Simulation summary

- ullmannite-type IrSbSe: r²SCAN phonon entropy S_ph(50 K) 7.2 J/(mol K), phonon entropy S_ph(100 K) 29.1 J/(mol K), phonon entropy S_ph(200 K) 68.7 J/(mol K), phonon entropy S_ph(298 K) 95.7 J/(mol K), phonon entropy S_ph(600 K) 146.4 J/(mol K), phonon entropy S_ph(1000 K) 184.2 J/(mol K)
- monoclinic HfTaTi2O8 [C2/m]: PBEsol+DMFT linear specific heat coefficient γ 36.19 mJ/(mol K²)
- rhombohedral LiO2 [R-3m]: r2SCAN, harmonic, at constant volume harmonic heat capacity C_V at 298 K (r2SCAN) 57.6 J/(mol K)
- cubic BaCa2 [Fd-3m]: r²SCAN formation energy relative to the convex hull 15 meV atom⁻¹, cohesive energy (E_coh) 2.06 eV/atom, electronic density of states at the Fermi level N(E_F) 0.95 per eV per atom, γ_band 6.72 mJ/(mol K²), mass density 2.26 g/cm³
- tetragonal TaNbPdAu [P4mm]: r²SCAN formation energy relative to the convex hull 77 meV atom⁻¹, cohesive energy (E_coh) 5.69 eV/atom, electronic density of states at the Fermi level N(E_F) 1.06 per eV per atom, γ_band 10.00 mJ/(mol K²), mass density 14.07 g/cm³, DFT+SOC formation energy -0.232 eV/atom
- CaPdNiP2, (100) surface slab, thickness of about 8 Å, with substitution of the outermost Ca by Sr: PBEsol+DMFT linear specific heat coefficient γ 6.040 mJ/(mol K²)
- TiO2(B) (TiO2) [C2/m]: r²SCAN C_v(50 K) 4.8 J/(mol K), C_v(100 K) 18.9 J/(mol K), C_v(200 K) 42.3 J/(mol K), C_v(298 K) 54.9 J/(mol K), C_v(600 K) 68.4 J/(mol K), C_v(1000 K) 72.3 J/(mol K) [lab value: TiO2 (phase not stated): heat capacity = 55.29 J/(mol K) (ceramic, 300 K)]
- cubic Zr3Co6Si2 [Im-3m]: r²SCAN formation energy relative to the convex hull 34 meV atom⁻¹, cohesive energy (E_coh) 5.48 eV/atom, electronic density of states at the Fermi level N(E_F) 0.85 per eV per atom, γ_band 22.1 mJ/(mol K²), mass density 7.60 g/cm³
- SrCu9Au4 [I4/mcm]: r2SCAN, harmonic, at constant volume harmonic heat capacity C_V at 298 K (r2SCAN) 336 J/(mol K)
- Pt4Ni [I4/m]: PBEsol+DMFT linear specific heat coefficient γ 26.445 mJ/(mol K²)
- tetragonal ZrMnIn5 [P4/mmm]: r²SCAN formation energy relative to the convex hull 46 meV atom⁻¹, cohesive energy (E_coh) 3.16 eV/atom, electronic density of states at the Fermi level N(E_F) 0.32 per eV per atom, γ_band 5.25 mJ/(mol K²), mass density 7.71 g/cm³
- hexagonal Ti2RuAl3 [P63/mmc]: r²SCAN formation energy relative to the convex hull 64 meV atom⁻¹, cohesive energy (E_coh) 4.95 eV/atom, electronic density of states at the Fermi level N(E_F) 0.62 per eV per atom, γ_band 8.76 mJ/(mol K²), mass density 4.98 g/cm³
- olivine-type NaEuGeO4: r²SCAN C_v(50 K) 25.2 J/(mol K), C_v(100 K) 65.8 J/(mol K), C_v(200 K) 114.1 J/(mol K), C_v(298 K) 137.9 J/(mol K), C_v(600 K) 163.1 J/(mol K), C_v(1000 K) 170.1 J/(mol K)
- trigonal Th2N2S [P-3m1]: r²SCAN C_v(50 K) 24.5 J/(mol K), C_v(100 K) 56.0 J/(mol K), C_v(200 K) 90.5 J/(mol K), C_v(298 K) 105.5 J/(mol K), C_v(600 K) 119.0 J/(mol K), C_v(1000 K) 122.5 J/(mol K)
- orthorhombic RbCuScTe3 [Cmcm]: r2SCAN+rVV10 formation energy relative to the convex hull 9 meV atom⁻¹, cohesive energy (E_coh) 3.78 eV/atom, electronic density of states at the Fermi level N(E_F) 0.40 per eV per atom, γ_band 5.64 mJ/(mol K²), mass density 5.27 g/cm³, DFT+SOC formation energy -1.000 eV/atom
- Ti3Se4 [P63/m]: r²SCAN formation energy relative to the convex hull 0.0 meV atom⁻¹, cohesive energy (E_coh) 4.82 eV/atom, electronic density of states at the Fermi level N(E_F) 0.38 per eV per atom, γ_band 6.30 mJ/(mol K²), mass density 5.00 g/cm³
- tetragonal FeNiSn4 [P4/mcc]: r²SCAN formation energy relative to the convex hull 123 meV atom⁻¹, cohesive energy (E_coh) 3.67 eV/atom, electronic density of states at the Fermi level N(E_F) 0.31 per eV per atom, γ_band 4.44 mJ/(mol K²), mass density 8.58 g/cm³, DFT+SOC formation energy 0.057 eV/atom
- non-crystalline As28Te65Se7 (at.%): r2SCAN+rVV10 (remark: a learned potential made the glass) vibrational entropy (300 K) 5.80 k_B per atom, zero-point vibrational energy (ZPVE) 19.7 meV atom⁻¹
- Li2CaHfF8 [I-4]: r²SCAN phonon entropy S_ph(50 K) 16 J/(mol K), phonon entropy S_ph(100 K) 59 J/(mol K), phonon entropy S_ph(200 K) 162 J/(mol K), phonon entropy S_ph(298 K) 252 J/(mol K), phonon entropy S_ph(600 K) 439 J/(mol K), phonon entropy S_ph(1000 K) 587 J/(mol K)
- ZrMnSi [Pnma]: r²SCAN phonon entropy S_ph(50 K) 3.0 J/(mol K), phonon entropy S_ph(100 K) 17.7 J/(mol K), phonon entropy S_ph(200 K) 50.4 J/(mol K), phonon entropy S_ph(298 K) 75.6 J/(mol K), phonon entropy S_ph(600 K) 124.8 J/(mol K), phonon entropy S_ph(1000 K) 162.3 J/(mol K)
- orthorhombic Y2Rh4In3 [Cmce]: r²SCAN formation energy relative to the convex hull 60 meV atom⁻¹, cohesive energy (E_coh) 4.84 eV/atom, electronic density of states at the Fermi level N(E_F) 0.45 per eV per atom, γ_band 9.63 mJ/(mol K²), mass density 8.84 g/cm³
- YRu2RhGa4 [R-3m]: r²SCAN formation energy relative to the convex hull 75 meV atom⁻¹, cohesive energy (E_coh) 4.74 eV/atom, electronic density of states at the Fermi level N(E_F) 0.42 per eV per atom, γ_band 8.00 mJ/(mol K²), mass density 8.64 g/cm³
- orthorhombic V2CuS4 [Imm2], pressure: 20 GPa: PBEsol+DMFT linear specific heat coefficient γ 13.944 mJ/(mol K²)
- hexagonal Nb2Mn3Ge [P63/mmc]: PBEsol+DMFT linear specific heat coefficient γ 81.06 mJ/(mol K²)